Computed values

When Fe6GaSi (No. 123) is calculated with r2SCAN, the ε2 at 633 nm is 18.
When TaRh5Al4 (No. 123) is calculated with r2SCAN, the optical dielectric constant (real part, 633 nm) is -2.4 and the ε2 at 633 nm is 17.
When Sc2Ru5InSi2 (No. 127) is calculated with r2SCAN, the optical dielectric constant (real part, 633 nm) is 11 and the ε2 at 633 nm is 15.
We ran r2SCAN on ScCoSi3 (No. 107) and found that its optical dielectric constant (real part, 633 nm) is -0.46 and its ε2 at 633 nm is 30.
We ran r2SCAN on V5Rh4Ir (No. 123) and found that its optical dielectric constant (real part, 633 nm) is 2.6 and its ε2 at 633 nm is 44.
We ran r2SCAN on ScNbGe (No. 129) and found that its optical dielectric constant (real part, 633 nm) is 4.2 and its ε2 at 633 nm is 21.
We ran r2SCAN+rVV10 on Ag3AsSe4 (No. 215) and found that its optical dielectric constant (real part, 633 nm) is 7.3 and its ε2 at 633 nm is 4.1.
We ran r2SCAN on Sr3Au2Ga9 (No. 71) and found that its optical dielectric constant (real part, 633 nm) is -2.7 and its ε2 at 633 nm is 25.
When YFe (No. 166) is calculated with r2SCAN+rVV10, the optical dielectric constant (real part, 633 nm) is 5.7 and the ε2 at 633 nm is 18.
When IrAsO4 (I41md) is calculated with r2SCAN, the optical dielectric constant (real part, 633 nm) is 6.2 and the ε2 at 633 nm is 4.0.
When MgCoSn3 (C2/m) is calculated with r2SCAN, the optical dielectric constant (real part, 633 nm) is 6.2 and the ε2 at 633 nm is 31.
We ran r2SCAN on Pt4SnSb3 (Pmm2) and found that its optical dielectric constant (real part, 633 nm) is -11 and its ε2 at 633 nm is 19.
When Sc6PdGa5 (No. 65) is calculated with r2SCAN, the optical dielectric constant (real part, 633 nm) is 1.3 and the ε2 at 633 nm is 22.
We ran r2SCAN on Sc2TaRh3 (No. 65) and found that its optical dielectric constant (real part, 633 nm) is -2.1 and its ε2 at 633 nm is 13.